DFT results

PBE predicts that Cu2InGaO4 [Pnnm] has a unit cell volume of 205.1 Å³, a number of formula units Z of 2 and a volume per atom of 12.82 Å³.
r2SCAN+D3(BJ) gives Zn2SnGeS6 [R3] a cell volume V (hexagonal axes) of 600.2 Å³ and a number of atoms in the cell of 30.
vdW-DF3-opt1 gives Hf2PtS4Te2 [P3m1] a unit cell volume of 207.8 Å³ and a number of atoms in the cell of 9.
PBEsol predicts that ScSiGeNbTe8 [Cm] has a unit-cell volume (Z = 2) of 656.3 Å³.
PBE gives ordered Si0.5Ge0.5 [P6_3/mmc] a cell volume (4 atoms) of 73.89 Å³.
r2SCAN-L predicts that KBaBi [F-43m] has a volume of the unit cell (12 atoms) of 580.3 Å³ and a volume per atom of 48.35 Å³.
PBEsol predicts that GdNi2Si3 [P6/mmm] has a cell volume of 83.93 Å³ and a number of atoms in the cell of 6.
PBEsol gives LaFeSi3 [Fmm2] a unit-cell volume of 331.1 Å³, a number of atoms in the cell of 20 and a volume per atom of 16.56 Å³.
r2SCAN predicts that GaNbO3 [P2_1/c] has a unit-cell volume (Z = 8) of 527.6 Å³.
MACE-MPA-0 (machine-learned potential) gives 2H-copper gallium oxide [P6_3/mmc] a volume of the conventional unit cell (8 atoms) of 91.81 Å³ and a volume per atom of 11.48 Å³.
SevenNet-l3i5 (machine-learned potential) predicts that ordered InP0.4Sb0.6 [Immm] has a cell volume (20 atoms) of 516.5 Å³.
r2SCAN predicts that Ta5Si3N [P6_3/mcm] has a unit cell volume (Z = 2) of 257.6 Å³ and a volume per atom of 14.31 Å³.
r2SCAN predicts that Ta3Al2C [P4_132] has a cell volume of 351.1 Å³ and a number of formula units Z of 4.
MACE-MPA-0 (machine-learned potential) gives La3NiAl3Ge2 [P-62m] a conventional cell volume (Z = 1) of 199.2 Å³.
LDA gives Hf2VRu [P4/mmm] (remark: not the ground state; doubtful) a volume of the conventional unit cell (Z = 1) of 65.23 Å³ and a volume per atom of 16.31 Å³.
PET-MAD-S 1.6 (machine-learned potential) gives ordered HgS0.75Se0.25 [Pmn2_1] a unit cell volume (16 atoms) of 432.4 Å³ and a volume per atom of 27.02 Å³.